DFT results

Zr3O2 (R-3c) was studied in DFT (r2SCAN), where its unit cell volume (hexagonal axes, 30 atoms) equals 431.4 Å³.
Within HISS, Y3GaO (No. 221) is found to have a unit cell volume of 102.6 Å³ and a number of atoms in the cell of 5.
Within DFT (r2SCAN), Ce2Ni2In (P4/mbm) is found to have a unit cell volume of 203.2 Å³ and a number of atoms in the cell of 10.
Within hybrid DFT (HSE06), cubic vanadium monoxide is found to have a unit cell volume of 78.80 Å³, a number of formula units Z of 4 and a volume per atom of 9.850 Å³.
CsHf24Sb20Te8 (No. 187) was studied in r²SCAN+rVV10, where its unit cell volume (53 atoms) equals 1523 Å³.
In5SbAs4 (No. 139) was studied in DFT-PBEsol, where its unit cell volume equals 472.4 Å³, its number of formula units Z equals 2 and its volume per atom equals 23.62 Å³.
Within DFT-PBEsol, TaTi3C4 (No. 221) is found to have a unit cell volume of 81.86 Å³, a number of formula units Z of 1 and a volume per atom of 10.23 Å³.
Within PET-MAD-S 1.6 (machine-learned potential), CdZnSeTe (No. 156) is found to have a unit cell volume of 114.7 Å³ and a number of atoms in the cell of 4.
Within WC, InGaPAs (No. 156) is found to have a unit cell volume of 96.68 Å³, a number of formula units Z of 1 and a volume per atom of 24.17 Å³.
LaY3Ni2Si6 (No. 191) was studied in DFT-PBE, where its unit cell volume equals 229.9 Å³ and its number of formula units Z equals 1.
CaMg2Br6 (No. 162) was studied in r²SCAN+rVV10, where its unit cell volume equals 256.5 Å³ and its number of formula units Z equals 1.
Within PBE+D3(BJ), NbW2S6 (Cm) is found to have a unit cell volume of 315.6 Å³ and a number of formula units Z of 2.